Simulation summary

ScTiCo2 (Fm-3m) by MACE-MPA-0 (machine-learned potential) => polycrystalline P-wave velocity 5.942 km s⁻¹, isotropic aggregate VS 2.879 km s⁻¹, θD from the mean sound velocity 397.9 K
Mg2CdZn3S6 (P31m) by DFT-PBEsol => polycrystalline P-wave velocity 5.226 km s⁻¹, isotropic aggregate VS 2.549 km s⁻¹, θD from the mean sound velocity 308.1 K